formula; symmetry; system; theory; cleavage energy [J/m2]
orthorhombic GeSSe; Pmm2, No. 25; atomically thin sheet, 3-layer; LDA; 0.2